First-principles data

| crystal | space group | method | result |
|---|---|---|---|
| Ba₄Bi₄CaSr₃ | I4̄2m, no. 121 | DFT-PBEsol | unit cell volume 962.2 Å³; number of formula units Z 2 |
| Ba3SrPt2I2 | Pm | DFT-HSE06 | unit cell volume 293.0 Å³; number of atoms in the cell 8; volume per atom 36.62 Å³ |
| Mo₃S₈W | P6̄m2, no. 187 | rVV10 | unit cell volume 222.6 Å³; number of atoms in the cell 12 |
| AuCu3-type LaSn₃ | - | DFT-PBEsol | unit cell volume (4 atoms) 106.1 Å³ |
| rock-salt PbTe | - | DFT-PBEsol | unit cell volume (8 atoms) 267.4 Å³ |
| NdBiO2Cl2 | P4/nmm | DFT-r2SCAN | unit cell volume 225.4 Å³; number of atoms in the cell 12; volume per atom 18.78 Å³ |
| CuTe | R3m | r2SCAN+rVV10 | unit cell volume (hexagonal axes) 428.8 Å³; number of atoms in the cell 18 |
| CuPt-ordered AsIn₂P | - | GFN1-xTB (tight binding) | unit cell volume (hexagonal axes, 12 atoms) 326.8 Å³; volume per atom 27.24 Å³ |